Calculated properties

[r2SCAN+U] F3O3V2 (space group P1): Pugh's ratio B/G = 0.69, speed of sound (longitudinal) = 5.31 km/s, transverse wave speed cT = 3.73 km/s, Debye sound velocity vD = 4.05 km/s, Debye temperature θD = 522 K, lower limit of lattice thermal conductivity = 1.3 W m⁻¹ K⁻¹
[r2SCAN+rVV10] Cu2SnTe3 (space group Imm2): Pugh's ratio B/G = 2.34, speed of sound (longitudinal) = 3.72 km/s, transverse wave speed cT = 1.94 km/s, Debye sound velocity vD = 2.17 km/s, Debye temperature θD = 212 K, lower limit of lattice thermal conductivity = 0.46 W m⁻¹ K⁻¹
[r2SCAN] BEuO12S3 (space group C2/c): Pugh's ratio B/G = 1.62, speed of sound (longitudinal) = 5.16 km/s, transverse wave speed cT = 3.00 km/s, Debye sound velocity vD = 3.33 km/s, Debye temperature θD = 423 K, lower limit of lattice thermal conductivity = 1.1 W m⁻¹ K⁻¹
[r2SCAN] BiMgO3 (space group R-3): Pugh's ratio B/G = 1.88, speed of sound (longitudinal) = 5.71 km/s, transverse wave speed cT = 3.19 km/s, Debye sound velocity vD = 3.55 km/s, Debye temperature θD = 444 K, lower limit of lattice thermal conductivity = 1.2 W m⁻¹ K⁻¹
[r2SCAN+U] AlCa2MoO5 (space group Cc): Pugh's ratio B/G = 2.47, speed of sound (longitudinal) = 7.07 km/s, transverse wave speed cT = 3.63 km/s, Debye sound velocity vD = 4.06 km/s, Debye temperature θD = 516 K, lower limit of lattice thermal conductivity = 1.5 W m⁻¹ K⁻¹
[r2SCAN] Ir2LaZn5 (space group Immm) (remark: metallic, and in good metals electrons carry most of the heat): Pugh's ratio B/G = 2.46, speed of sound (longitudinal) = 3.45 km/s, transverse wave speed cT = 1.77 km/s, Debye sound velocity vD = 1.99 km/s, Debye temperature θD = 226 K, lower limit of lattice thermal conductivity = 0.57 W m⁻¹ K⁻¹
[r2SCAN] Sc2Ni3Cu (space group P63/mmc) (remark: metallic, and in good metals electrons carry most of the heat): Pugh's ratio B/G = 2.57, speed of sound (longitudinal) = 5.76 km/s, transverse wave speed cT = 2.92 km/s, Debye sound velocity vD = 3.27 km/s, Debye temperature θD = 407 K, lower limit of lattice thermal conductivity = 1.1 W m⁻¹ K⁻¹
[r2SCAN] KLiS (space group P4/nmm): Pugh's ratio B/G = 1.61, speed of sound (longitudinal) = 5.28 km/s, transverse wave speed cT = 3.08 km/s, Debye sound velocity vD = 3.42 km/s, Debye temperature θD = 366 K, lower limit of lattice thermal conductivity = 0.82 W m⁻¹ K⁻¹
[r2SCAN] Y3S2 (space group R-3m) (remark: metallic, and in good metals electrons carry most of the heat): Pugh's ratio B/G = 1.69, speed of sound (longitudinal) = 5.49 km/s, transverse wave speed cT = 3.16 km/s, Debye sound velocity vD = 3.51 km/s, Debye temperature θD = 362 K, lower limit of lattice thermal conductivity = 0.79 W m⁻¹ K⁻¹
[r2SCAN] BaF11Sn2 (space group Cmmm): Pugh's ratio B/G = 2.20, speed of sound (longitudinal) = 4.29 km/s, transverse wave speed cT = 2.29 km/s, Debye sound velocity vD = 2.55 km/s, Debye temperature θD = 285 K, lower limit of lattice thermal conductivity = 0.70 W m⁻¹ K⁻¹
[r2SCAN+rVV10] C14H18Cu2N2O14 (space group P-1): Pugh's ratio B/G = 2.01, speed of sound (longitudinal) = 4.78 km/s, transverse wave speed cT = 2.61 km/s, Debye sound velocity vD = 2.91 km/s, Debye temperature θD = 415 K, lower limit of lattice thermal conductivity = 1.3 W m⁻¹ K⁻¹
[r2SCAN] As3Ca2ClO12Pb3 (space group P6_3/m): Pugh's ratio B/G = 2.38, speed of sound (longitudinal) = 4.18 km/s, transverse wave speed cT = 2.17 km/s, Debye sound velocity vD = 2.43 km/s, Debye temperature θD = 291 K, lower limit of lattice thermal conductivity = 0.77 W m⁻¹ K⁻¹